{"compound": "Ni3Pt5Co2", "space_group": "C2/m", "system": "(100)-oriented surface, d_slab = 8.1 Å", "method": "PBEsol+DMFT", "electronic specific heat coefficient [mJ/(mol K²)]": 185.0}
{"compound": "TiYGe", "space_group": "I4/mmm", "system": "(100)-oriented surface, d_slab = 8.0 Å", "method": "PBEsol+DMFT", "electronic specific heat coefficient [mJ/(mol K²)]": 13.920}
{"compound": "CV2", "space_group": "P-3m1", "method": "PBEsol+DMFT", "electronic specific heat coefficient [mJ/(mol K²)]": 3.120, "experiment": "VC0.5 (alloy, orthorhombic, Pbcn): Sommerfeld coefficient = 2.27 mJ/(mol K²)"}
{"compound": "Al5NiHf", "space_group": "P4/mmm", "method": "PBEsol+DMFT", "electronic specific heat coefficient [mJ/(mol K²)]": 5.852}
{"compound": "CoRhBaAs2", "space_group": "F222", "method": "PBEsol+DMFT", "electronic specific heat coefficient [mJ/(mol K²)]": 16.440}
{"compound": "1T-niobium(IV) sulfide (NbS2)", "space_group": "P-3m1", "method": "PBEsol+DMFT", "electronic specific heat coefficient [mJ/(mol K²)]": 4.416, "experiment": "NbS2 (2H, P63/mmc): Sommerfeld coefficient = 18 mJ/(mol K²) (approximate value)"}
{"compound": "PtCo2Ti", "space_group": "Cmmm", "method": "PBEsol+DMFT", "electronic specific heat coefficient [mJ/(mol K²)]": 15.528}
{"compound": "Al6Cu2CoIr", "space_group": "P3m1", "system": "+4.5% [0001]/[1-100] shear strain", "method": "PBEsol+DMFT", "electronic specific heat coefficient [mJ/(mol K²)]": 5.79}
{"compound": "Cd2Cu2SSe3", "space_group": "Cmmm", "system": "at the lattice parameters of Cu2Ge2SSe3", "method": "PBEsol+DMFT", "electronic specific heat coefficient [mJ/(mol K²)]": 9.728}
{"compound": "Ti3Y5N8", "space_group": "R-3m", "system": "ordered C2/m structure with 50% unlike-atom pairs", "method": "PBEsol+DMFT", "electronic specific heat coefficient [mJ/(mol K²)]": 13.62}
{"compound": "MoTa5", "space_group": "P-3m1", "system": "(10-10)-oriented surface, d_slab = 4.0 Å", "method": "PBEsol+DMFT", "electronic specific heat coefficient [mJ/(mol K²)]": 26.292}
{"compound": "orthorhombic palladium monosilicide (PdSi)", "method": "PBEsol+DMFT", "electronic specific heat coefficient [mJ/(mol K²)]": 1.104}